DFT-r2SCAN predicts that CuCoAlSe$_{4}$ (P4$_{1}$22) has a states at the Fermi level per eV per atom of its element (Cu 3d) of 0.59, a states at the Fermi level per eV per atom of its element (Co 3d) of 0.76, a states at the Fermi level per eV per atom of its element (Al 3p) of 0.072 and a states at the Fermi level per eV per atom of its element (Se 4p) of 0.58.
DFT-r2SCAN predicts that YIr$_{3}$Si$_{2}$ (P6/mmm) has a states at the Fermi level per eV per atom of its element (Y 4d) of 0.20, a states at the Fermi level per eV per atom of its element (Ir 5d) of 0.30 and a states at the Fermi level per eV per atom of its element (Si 3p) of 0.20.
r2SCAN+rVV10 predicts that WMoTeSe2S (P3m1) has a states at the Fermi level per eV per atom of its element (W 5d) of 0.039, a states at the Fermi level per eV per atom of its element (Mo 4d) of 0.094, a states at the Fermi level per eV per atom of its element (Te 5s) of 0.00, a states at the Fermi level per eV per atom of its element (Te 5p) of 0.21, a states at the Fermi level per eV per atom of its element (Se 4p) of 0.00 and a states at the Fermi level per eV per atom of its element (S 3p) of 0.011.
DFT-r2SCAN gives Ba3Ni4In4 (I-43m) a states at the Fermi level per eV per atom of its element (Ba 5d) of 0.47, a states at the Fermi level per eV per atom of its element (Ni 3d) of 0.66, a states at the Fermi level per eV per atom of its element (In 5s) of 0.045 and a states at the Fermi level per eV per atom of its element (In 5p) of 0.60.